DFT results

Within hybrid DFT (HSE06), AgCuZnSiTe4 in I-4 is found to have a largest eigenvalue of the HSE06 κ_l tensor at room temperature of 3.03 W m-1 K-1.